r2SCAN+rVV10 gives tetragonal In(110)/cubic CaTe(100) a shortest distance across of 3.09 Å and an interface dipole of 0.468 eV.
r2SCAN+rVV10 gives orthorhombic C₄O₄Os [Ibam] a lowest optical phonon at the zone centre (negative if imaginary) of 37.00 cm⁻¹.
r²SCAN predicts that monoclinic Co₂LaY₂ [C2/c] has a volume of 23.8 Å³ per atom.
r²SCAN predicts that trigonal Au₆InY₂ [P3̄m1] has a mean Bader charge (Y) of 1.89 e, a mean Bader charge (Au) of -0.74 e and a mean Bader charge (In) of 0.68 e.